Computed values

1. Li$_3$Ti$_5$Co$_3$Ni$_2$Ge$_5$ (I$\bar{4}$m2, #119): r²SCAN magnetic moment 0.0 μB/atom
2. Pu$_3$Cl$_3$F$_5$ (P$\bar{6}$2m, #189): r2SCAN+U magnetic moment 1.5 μB/atom
3. K3Pt2O4 (Cmcm): r²SCAN magnetic moment 0.1 μB/atom
4. B2 NiMn, under uniaxial strain of -2% in the [001] direction: PBEsol+SOC magnetic moment 2.1 μB/atom
5. Y$_2$CrN (R$\bar{3}$m, #166): rSCAN magnetic moment 0.8 μB/atom
6. K2NiCl5 (I4mm): HSE06 magnetic moment 0.1 μB/atom
7. WAl$_2$C$_3$ (Cmc2$_1$, #36): r²SCAN magnetic moment 0.0 μB/atom
8. Ba$_3$OsO$_7$ (P4/mbm, #127): r²SCAN magnetic moment 0.0 μB/atom
9. TcMn$_2$Fe (Pmmm, #47): r²SCAN magnetic moment 0.7 μB/atom
10. Ba(BF$_4$)$_2$ (C2/m, #12): r²SCAN magnetic moment 0.0 μB/atom
11. Tl$_4$GeS$_4$ (Cc, #9): r²SCAN magnetic moment 0.0 μB/atom
12. Li$_2$CuVO$_4$ (Pmn2$_1$, #31): HSE06 magnetic moment 0.0 μB/atom